Calculated properties

compound; symmetry; case; method; result
Fe4Ti2SiGe; P4/mmm; superlattice with 3/3 periodicity; HSE; "mass per unit volume 7.659 g/cc; average nearest-neighbor distance 2.450 Å; a-axis lattice constant 4.006 Å; unit-cell parameter c 17.02 Å; average distance from Ge to its 8 nearest neighbors 2.466 Å; average distance from Si to its 8 nearest neighbors 2.442 Å"
CaY15In15SiO48; P1; -; r²SCAN; "mass per unit volume 6.34 g/cc; E_compound − E_competing phases 66 meV atom⁻¹; cohesive energy 5.83 eV atom⁻¹"
Co9Ge; Cmmm; -; r²SCAN; "mass per unit volume 9.01 g/cc; cohesive energy 4.62 eV atom⁻¹; DOS at EF 0.65 per eV per atom"
LiSrWF8; I-4; -; r2SCAN+U; "mass per unit volume 4.94 g/cc; E_compound − E_competing phases 11 meV atom⁻¹"